Calculated properties

Mg6Zn2In [Immm]
functional: DFT-r2SCAN
energy above hull: 30 meV/atom
cohesive energy: 1.81 eV/atom
states at Fermi level: 0.34 per eV per atom
unenhanced Sommerfeld coefficient: 7.29 mJ/(mol K²)
density: 3.47 g/cm³

La4Au3In [Pmm2]
functional: DFT-r2SCAN
energy above hull: 49 meV/atom
cohesive energy: 4.34 eV/atom
states at Fermi level: 0.82 per eV per atom
unenhanced Sommerfeld coefficient: 15.52 mJ/(mol K²)
density: 9.05 g/cm³
formation energy with spin-orbit coupling: -0.813 eV/atom

Mn3PaO6 [P1]
functional: harmonic phonons (r2SCAN, with PBEsol+U's Born charges)
ratio of the lowest phonon gap's upper edge to its lower (1 if there is no gap) by r2SCAN: 1.08
zero-point energy by r2SCAN: 57.0 meV per atom
vibrational entropy at 298 K by r2SCAN: 220 J/(mol K)
harmonic heat capacity at 298 K by r2SCAN: 203 J/(mol K)

rocksalt SnSb
functional: PET-OMAD-S (machine-learned potential)
mean linear thermal expansion coefficient at 300 K: 18.95 10⁻⁶/K
mean Grüneisen parameter at 300 K: 2.149
heat capacity at constant pressure at 300 K: 50.84 J/(mol K)
entropy at 298.15 K: 92.66 J/(mol K)
experimental value: SnSb (phase not stated): linear thermal expansion coefficient 15.8 10⁻⁶/K (298 K)

ZrCo7 [P-6m2]
functional: PBEsol+DMFT
electronic heat capacity coefficient γ: 61.936 mJ/(mol K²)

4Hb-TaS2 [P63/mmc]
functional: r2SCAN+rVV10
energy above hull: 0.0 meV/atom
states at Fermi level: 0.41 per eV per atom
unenhanced Sommerfeld coefficient: 2.88 mJ/(mol K²)
density: 7.01 g/cm³
formation energy with spin-orbit coupling: -1.200 eV/atom
experimental value: TaS2 (1T, P-3m1): Sommerfeld coefficient 1.401 mJ/(mol K²) (powder, quenched; linear fit, large low-T deviation, may include impurity contribution, low-temperature heat capacity); TaS2 (hexagonal): density 6.86 g/cm³ (298 K); TaS2 (phase not stated): formation enthalpy -84.6 kcal/mol (298 K)

ErCoC [P42/mmc], -1.6% uniaxial strain along [100]
functional: PBEsol+DMFT
electronic heat capacity coefficient γ: 15.870 mJ/(mol K²)

La3ZrZn4 [P4/mmm]
functional: DFT-r2SCAN
energy above hull: 48 meV/atom
cohesive energy: 3.20 eV/atom
states at Fermi level: 0.89 per eV per atom
unenhanced Sommerfeld coefficient: 16.80 mJ/(mol K²)
density: 6.63 g/cm³

TiMnCo2Ir2In2 [P-4m2]
functional: DFT-r2SCAN
energy above hull: 76 meV/atom
cohesive energy: 4.90 eV/atom
states at Fermi level: 0.33 per eV per atom
unenhanced Sommerfeld coefficient: 6.16 mJ/(mol K²)
density: 11.66 g/cm³
formation energy with spin-orbit coupling: -0.343 eV/atom

CoNi5Ga6 [Immm]
functional: DFT-r2SCAN
energy above hull: 47 meV/atom
cohesive energy: 4.08 eV/atom
states at Fermi level: 0.37 per eV per atom
unenhanced Sommerfeld coefficient: 10.4 mJ/(mol K²)
density: 8.94 g/cm³

Hf5MnSb2 [I4/mcm], (101)-oriented surface, 7.3 Å film
functional: PBEsol+DMFT
electronic heat capacity coefficient γ: 15.568 mJ/(mol K²)

amorphous Se-Sb-Te-Ge (17 at.% Sb, 10 at.% Te and 9 at.% Ge, balance Se)
functional: r2SCAN+rVV10
remark: a learned potential made the glass
vibrational entropy at 300 K: 5.30 k_B per atom
zero-point energy: 23.5 meV/atom

GaAl3P3As [Pm]
functional: DFT-r2SCAN
lowest optical phonon at the zone centre (negative if imaginary): 89.51 cm⁻¹
mean linear thermal expansion coefficient at 300 K: 4.208 10⁻⁶/K
mean Grüneisen parameter at 300 K: 0.653
heat capacity at constant pressure at 300 K: 169.60 J/(mol K)
entropy at 298.15 K: 182.40 J/(mol K)

Pt2In3 [P-3m1]
functional: DFT-r2SCAN
energy above hull: 14 meV/atom
cohesive energy: 4.31 eV/atom
states at Fermi level: 0.20 per eV per atom
unenhanced Sommerfeld coefficient: 2.40 mJ/(mol K²)
density: 12.13 g/cm³
formation energy with spin-orbit coupling: -0.572 eV/atom

TaNiCo3Cu [R3m]
functional: PBEsol+DMFT
electronic heat capacity coefficient γ: 82.32 mJ/(mol K²)

Sc5S6 [C2/m]
functional: r2SCAN, harmonic, at constant volume
harmonic heat capacity at 298 K by r2SCAN: 245 J/(mol K)